First-principles data

Crystal & Space group & Theory & Result \\
\hline
Y2RhGe & P2_1/m & r2SCAN & energy above the convex hull 49 meV atom⁻¹; E_coh 5.31 eV atom⁻¹; total DOS at the Fermi energy 0.63 per eV per atom; band value of the electronic specific heat coefficient 5.92 mJ/(mol K²); crystallographic density Dx 6.57 g/cm3 \\
Sc2Mn2GeSiC & Cm & r2SCAN & energy above the convex hull 24 meV atom⁻¹; E_coh 4.97 eV atom⁻¹; total DOS at the Fermi energy 0.47 per eV per atom; band value of the electronic specific heat coefficient 7.77 mJ/(mol K²); crystallographic density Dx 4.99 g/cm3 \\
Hf6Rh5Pd & Immm & r2SCAN & energy above the convex hull 69 meV atom⁻¹; E_coh 6.62 eV atom⁻¹; total DOS at the Fermi energy 0.65 per eV per atom; band value of the electronic specific heat coefficient 18.5 mJ/(mol K²); crystallographic density Dx 13.45 g/cm3; formation energy per atom including spin-orbit coupling -0.839 eV atom⁻¹ \\
CeIr5 & P6/mmm & r2SCAN & energy above the convex hull 59 meV atom⁻¹; E_coh 6.98 eV atom⁻¹; total DOS at the Fermi energy 1.10 per eV per atom; band value of the electronic specific heat coefficient 15.54 mJ/(mol K²); crystallographic density Dx 17.58 g/cm3; formation energy per atom including spin-orbit coupling -0.398 eV atom⁻¹ \\